Q: What does RPA@r²SCAN give for cubic Ba1 O4 Sr3 (Pm-3m, cubic)?
A: The excess enthalpy over a mechanical mixture of Fm-3m BaO and Fm-3m SrO is 42.80 meV atom⁻¹.